Simulation summary

TaN (space group P-62m), dilute Nb solute on Ta's site by r²SCAN => heat of solution at saturation 0.01 eV, change of volume 0.1 Å³ per solute atom
D03 Cu₃Al, dilute Ge solute by r²SCAN (remark: it replaces Al) => heat of solution at saturation 0.34 eV, change of volume 1.4 Å³ per solute atom